Simulation summary

1. beta-gallium sesquioxide [C2/m], C_O–Ga_i center: HSE (remark: shallow levels aren't counted) minimum stable charge 1 e
2. MgO (magnesium monoxide) [Fm-3m], B_Mg–Ga_Mg center: HSE (remark: B_Mg–Ga_Mg(-3) has rearranged away from the named sites; the host may rearrange around B_Mg–Ga_Mg(-3); some electrons of B_Mg–Ga_Mg(-3) may be the host's own; shallow levels aren't counted) minimum stable charge -3 e
3. wurtzite zinc monoxide [P63mc], S_O–V_Zn center: HSE (remark: S_O–v_Zn can rearrange into a lower defect; shallow levels aren't counted) minimum stable charge -2 e
4. baddeleyite (zirconium(IV) oxide), In_Zr: HSE (remark: shallow levels aren't counted) minimum stable charge -1 e
5. 4H-SiC [P63mc], C on Si's site next to S on C's site: HSE (remark: C_Si–S_C can rearrange into a lower defect; shallow levels aren't counted) minimum stable charge 0 e